First-principles data

Crystal	Space group	System	Method	Remark	Result	experiment
Gd3Cu2AgO6	C2/m	-	HSE	-	net magnetic moment μ 1.75 Bohr magnetons per atom	-
Ca₂Au₆Ge	Fm3̄m	-	r²SCAN	-	Au 5d orbital occupancy per atom 9.8; mean energy of the filled gold 5d states measured from the Fermi level -4.71 eV; Ge 4s orbital occupancy per atom 1.6; mean energy of the filled germanium 4s states measured from the Fermi level -9.56 eV; Ge 4p orbital occupancy per atom 3.3; mean energy of the filled germanium 4p states measured from the Fermi level -4.26 eV	-
Zr₂V₃Ru	R3̄m	-	r²SCAN	-	unscreened plasma frequency 3.29 eV; r.m.s. Fermi speed 2.74 ×10⁵ m/s; ρλ 13.9 ×10⁻¹⁶ Ω m²; min. plasma freq. 3.04 eV; largest principal value of ω_p 3.75 eV; ρλ along the most favorable axis 10.9 ×10⁻¹⁶ Ω m²	-
NbV₂S	Cmcm	-	r²SCAN	-	average net Bader charge per Nb atom 0.59 e; average net Bader charge per V atom 0.56 e; average net Bader charge per S atom -1.71 e	-
V₅MoRh₂	Amm2	-	r²SCAN	-	Mo local moment -0.23 μ_B	-
La3B4	Immm	-	r²SCAN	-	net magnetic moment μ 0.00 Bohr magnetons per atom	-
LaMgCu₄	F4̄3m	-	r²SCAN	-	volumetric mass density 7.02 g/cm^3; energy relative to competing phases 23 meV atom⁻¹; cohesive energy of the solid 3.69 eV/atom; density of states at the Fermi level 0.49 per eV per atom	-
magnesium tetraboride	Pnma	-	r²SCAN	-	volumetric mass density 2.53 g/cm^3; energy relative to competing phases -5 meV atom⁻¹; cohesive energy of the solid 5.45 eV/atom	density 2.495 g/cm³ (pycnometry)
Cr₃B₇O₁₃F	F4̄3c	-	r2SCAN+U	-	average net Bader charge per Cr atom 1.54 e; average net Bader charge per B atom 2.44 e; average net Bader charge per O atom -1.60 e; average net Bader charge per F atom -0.90 e	-
Fe₂OBr₃	C2/m	-	r2SCAN+U+rVV10	-	m_e* along b 5.3 m_0; effective electron mass at 14° to the [101̄] direction 38 m_0	-
Mg4TaN4	C2/m	-	r²SCAN	-	volumetric mass density 5.14 g/cm^3; energy relative to competing phases 106 meV atom⁻¹; cohesive energy of the solid 4.80 eV/atom; density of states at the Fermi level 0.17 per eV per atom	-
BaMo₂F₈	Immm	(010) facet, 12.5 Å thick	WC	not the ground state	surface IP 4.84 eV	-
CrF₃·2H₂O	P2₁/c	-	HSE	-	computed smallest direct band-gap energy E_g,dir 5.51 eV	-
pilsenite (Bi4Te3)	R-3m	-	r2SCAN+rVV10	-	volumetric mass density 8.35 g/cm^3; energy relative to competing phases -8 meV atom⁻¹; cohesive energy of the solid 2.73 eV/atom; density of states at the Fermi level 0.02 per eV per atom	density 8.45 g/cm³ (pilsenite)
Ba₂NiSn₃	Fmmm	-	r²SCAN	-	mean imaginary part of the interband dielectric function from 800 to 2500 nm 20	-
RbTl₂YCl₆	R3	-	r2SCAN+rVV10	-	formation energy per atom -2.03 eV/atom	-
Y₄PdGa	C2/c	-	r²SCAN	-	Fermi-level density of states 0.93 per eV per atom	-
La₂ZnPdO₆	R3̄	-	r²SCAN	-	in-plane (ab) hole effective mass 3.1 m_0; hole effective mass along [001] 2.6 m_0	-
ScIn2F5	C2/c	-	r²SCAN	-	volumetric mass density 4.21 g/cm^3	-
K₂YbCdAs₂	P4̄m2	-	r2SCAN+rVV10	-	EFG tensor eigenvalue V_zz for K -0.38 ×10²¹ V/m²; (V_xx − V_yy)/V_zz at the K site 0.68; magnitude of e²qQ/h at the K site 0.554 MHz; highest K NQR frequency 0.298 MHz; EFG tensor eigenvalue V_zz for Cd 4.35 ×10²¹ V/m²; (V_xx − V_yy)/V_zz at the Cd site 0.00	-
TiZn	Fd-3m	-	r²SCAN	-	maximum local magnetic moment 0.82 μ_B; μ_0M_s 0.41 T; absolute spin polarisation at the Fermi level 7 %; energy change from FM to the most stable non-FM ordering 22 meV per magnetic atom	-
ThMn₂Ge₂	I4/mmm	-	r²SCAN	-	formation energy per atom -0.60 eV/atom	-
CdAsP	I2₁2₁2₁	Ge substitutional on P (Ge_P)	r2SCAN with HSE06 band edges	-	no-phonon line energy for electron trapping by the defect in charge state 0 0.99 eV; relaxation energy for electron capture in charge state 0 0.18 eV; mean phonon energy E_ph for capture of an electron by the 0 charge state 18 meV; PL peak position for radiative electron capture by the 0 charge state 0.81 eV	-
Cr₃Rh₄Si	I4/mmm	-	r2SCAN + spin-orbit coupling	-	orbital moment μ_L of Rh for spins parallel to the c axis 0.007 μ_B; m_orb(Rh) for M ∥ a 0.007 μ_B	-
BiMoO₄F	C2/m	-	r²SCAN	-	EFG tensor eigenvalue V_zz for Bi -13.4 ×10²¹ V/m²; (V_xx − V_yy)/V_zz at the Bi site 0.02; magnitude of e²qQ/h at the Bi site 137 MHz; highest Bi NQR frequency 22.9 MHz; EFG tensor eigenvalue V_zz for Mo -3.40 ×10²¹ V/m²; (V_xx − V_yy)/V_zz at the Mo site 0.97	-
HgAsP	R3m	-	r2SCAN + spin-orbit coupling	-	r2SCAN E_g w/ SOC 0.52 eV	-
CrPdAl₂	P4/mmm	-	r²SCAN	-	magnitude of e²qQ/h at the Pd site 13.3 MHz; highest Pd NQR frequency 3.98 MHz; EFG tensor eigenvalue V_zz for Al 0.12 ×10²¹ V/m²; (V_xx − V_yy)/V_zz at the Al site 0.00; magnitude of e²qQ/h at the Al site 0.431 MHz; highest Al NQR frequency 0.129 MHz	-
Cu₃Si₂	R3̄m	-	PET-OMAD-S (machine-learned potential)	-	average volume per atom 12.2 Å³ per atom	-
FeTiSbO₆	P4₂nm	calculated at 600 K	r2SCAN+U	-	cubic anharmonic force as a percentage of the harmonic force at classical thermal displacements 20; four-phonon percentage of the total scattering rate of heat-carrying phonons 7; coherence contribution to lattice thermal conductivity in percent 14	-
ordered Cd₀.₂Zn₀.₈Te	P3m1	biaxially strained by +1% in the (0001) plane	r2SCAN+rVV10	-	average volume per atom 29.8 Å³ per atom	-
tetragonal SeO₂(100) grown on orthorhombic SrCaSn(001)	-	-	r2SCAN+rVV10	-	work of separation per unit area 2.74 J m-2; minimum interfacial distance 2.23 Å; interface dipole Δ 3.55 eV	-
ordered Hg₀.₄Zn₀.₆S₀.₄Te₀.₆	Imm2	+1% axial strain in the [100] direction	HSE	-	average volume per atom 27.6 Å³ per atom	-